| Crystal | Symmetry | experiment | Theory | Result |
|---|---|---|---|---|
| La2TeS2 | P-3m1 | - | r²SCAN+rVV10 | shear modulus 25.2 GPa; Young's modulus 66.2 GPa; Poisson ratio 0.31; density 5.18 g/cm³; hydrostatic bulk modulus 58.7 GPa; universal anisotropy index 0.52 |
| CuRhIrS4 | Imma | - | r2SCAN | shear modulus 46.8 GPa; Young's modulus 125 GPa; Poisson ratio 0.33; density 6.82 g/cm³; hydrostatic bulk modulus 122 GPa; universal anisotropy index 0.03 |
| Ni27Os2O30 | P-1 | - | r²SCAN+U | shear modulus 90 GPa; Young's modulus 236 GPa |
| Hf6PtPb | Pm-3 | - | r2SCAN | shear modulus 58 GPa; Young's modulus 152 GPa |
| LaPtIn4 | Cmcm | - | r2SCAN | shear modulus 33.4 GPa; Young's modulus 87.6 GPa; Poisson ratio 0.31; density 9.10 g/cm³; hydrostatic bulk modulus 76.6 GPa; universal anisotropy index 0.78 |
| CrRh3O6 | Pc | - | r2SCAN | shear modulus 121 GPa; Young's modulus 314 GPa |
| AgNbWO6 | P-31c | - | r2SCAN | shear modulus 26.9 GPa; Young's modulus 72.8 GPa; Poisson ratio 0.35; density 6.74 g/cm³; hydrostatic bulk modulus 60.6 GPa; universal anisotropy index 3.0 |
| Ta4VFe3 | Pmmm | - | r2SCAN | shear modulus 71.9 GPa; Young's modulus 193 GPa; Poisson ratio 0.35; density 13.4 g/cm³; hydrostatic bulk modulus 208 GPa; universal anisotropy index 0.17 |
| Sm2SiO4Te | Pbcm | Sm2SiO4Te (monoclinic): density = 6.5 g/cm³ (single crystal, 153 K, calculated from X-ray cell) | r2SCAN | shear modulus 59.0 GPa; Young's modulus 152 GPa; Poisson ratio 0.29; density 6.98 g/cm³; hydrostatic bulk modulus 119 GPa; universal anisotropy index 0.06 |
| magnesium scandium sulfide thiospinel | - | - | r2SCAN | shear modulus 29.3 GPa; Young's modulus 77.7 GPa; Poisson ratio 0.33; density 2.66 g/cm³; hydrostatic bulk modulus 75.6 GPa; universal anisotropy index 0.71 |
| Zr3Ta | Pmmn | - | r2SCAN | shear modulus 39.6 GPa; Young's modulus 106 GPa; Poisson ratio 0.34; density 8.67 g/cm³; hydrostatic bulk modulus 109 GPa; universal anisotropy index 0.94 |
| Sr2Ag4ZnSn3 | P-4m2 | - | r2SCAN | shear modulus 17.4 GPa; Young's modulus 47.4 GPa; Poisson ratio 0.36; density 6.96 g/cm³; hydrostatic bulk modulus 56.0 GPa; universal anisotropy index 0.65 |
| Ta2C | Pbcn | Ta2C (P-3m1): density = 15.04 g/cm³ (X-ray) | r2SCAN | shear modulus 146 GPa; Young's modulus 373 GPa; Poisson ratio 0.28; density 15 g/cm³; hydrostatic bulk modulus 282 GPa; universal anisotropy index 0.07 |
| Sc3Al2Ge4 | C2/m | - | r2SCAN | shear modulus 54.4 GPa; Young's modulus 134 GPa; Poisson ratio 0.23; density 4.69 g/cm³; hydrostatic bulk modulus 80.5 GPa; universal anisotropy index 0.54 |
| Mg8InSn4 | Pm-3m | - | r2SCAN | shear modulus 17.3 GPa; Young's modulus 46.0 GPa; Poisson ratio 0.33; density 3.96 g/cm³; hydrostatic bulk modulus 44.9 GPa; universal anisotropy index 0.21 |
| Sc6CuTe2 | P-62m | - | r2SCAN | shear modulus 48.0 GPa; Young's modulus 119 GPa; Poisson ratio 0.24; density 4.95 g/cm³; hydrostatic bulk modulus 75.7 GPa; universal anisotropy index 0.17 |
| Pd2Au | I4/mmm | - | r2SCAN | shear modulus 37.8 GPa; Young's modulus 106 GPa; Poisson ratio 0.40; density 14.4 g/cm³; hydrostatic bulk modulus 175 GPa; universal anisotropy index 3.3 |
| HfPd8 | I4/mmm | - | r2SCAN | shear modulus 60 GPa; Young's modulus 162 GPa |
| CuHg2GaSe4 | I-42m | - | r²SCAN+rVV10 | shear modulus 19 GPa; Young's modulus 51 GPa |
| CAs2O5 | P1 | - | r²SCAN+rVV10 | shear modulus 18.6 GPa; Young's modulus 46.3 GPa; Poisson ratio 0.24; density 3.60 g/cm³; hydrostatic bulk modulus 22.2 GPa; universal anisotropy index 4.2 |
| LaPtZnGa2 | Imm2 | - | r2SCAN | shear modulus 36.2 GPa; Young's modulus 96.5 GPa; Poisson ratio 0.33; density 9.05 g/cm³; hydrostatic bulk modulus 96.5 GPa; universal anisotropy index 0.50 |
| Mg2HgS3 | Fdd2 | - | r2SCAN | shear modulus 18.8 GPa; Young's modulus 51.0 GPa; Poisson ratio 0.36; density 4.04 g/cm³; hydrostatic bulk modulus 59.0 GPa; universal anisotropy index 1.3 |
| VWCoIr | Pmmm | - | r2SCAN | shear modulus 126 GPa; Young's modulus 328 GPa; Poisson ratio 0.30; density 15.1 g/cm³; hydrostatic bulk modulus 269 GPa; universal anisotropy index 1.1 |
| La3Rh9P2 | P-3m1 | - | r2SCAN | shear modulus 37.4 GPa; Young's modulus 104 GPa; Poisson ratio 0.39; density 9.59 g/cm³; hydrostatic bulk modulus 162 GPa; universal anisotropy index 1.2 |
| Ca2YZn3 | P4/mmm | - | r2SCAN | shear modulus 28.3 GPa; Young's modulus 70.0 GPa; Poisson ratio 0.24; density 4.26 g/cm³; hydrostatic bulk modulus 44.2 GPa; universal anisotropy index 0.74 |
| SrMgCo(PO4)2 | P-1 | - | r²SCAN+U | shear modulus 41.3 GPa; Young's modulus 106 GPa; Poisson ratio 0.28; density 3.91 g/cm³; hydrostatic bulk modulus 72.8 GPa; universal anisotropy index 1.7 |
| C10H16Cl4N6Pd | P-1 | - | r²SCAN+rVV10 | shear modulus 5.1 GPa; Young's modulus 13.8 GPa; Poisson ratio 0.36; density 1.98 g/cm³; hydrostatic bulk modulus 14.6 GPa; universal anisotropy index 6.5 |
| WMnP2 | P63/mmc | - | r2SCAN | shear modulus 120 GPa; Young's modulus 284 GPa; Poisson ratio 0.18; density 8.94 g/cm³; hydrostatic bulk modulus 146 GPa; universal anisotropy index 0.57 |
| La2MgPdO6 | P21/c | - | r2SCAN | shear modulus 76.0 GPa; Young's modulus 195 GPa; Poisson ratio 0.29; density 6.79 g/cm³; hydrostatic bulk modulus 151 GPa; universal anisotropy index 0.23 |
| La2IrSi3 | P6/mmm | - | r2SCAN | shear modulus 65 GPa; Young's modulus 161 GPa |
| ordered W0.5Mo0.5 | P4/nmm | - | r2SCAN | shear modulus 143 GPa; Young's modulus 370 GPa; Poisson ratio 0.29; density 14.7 g/cm³; hydrostatic bulk modulus 297 GPa; universal anisotropy index 0.09 |
| Y2NiGeO6 | P21/c | - | r²SCAN+U | shear modulus 90.9 GPa; Young's modulus 236 GPa; Poisson ratio 0.30; density 6.15 g/cm³; hydrostatic bulk modulus 193 GPa; universal anisotropy index 0.18 |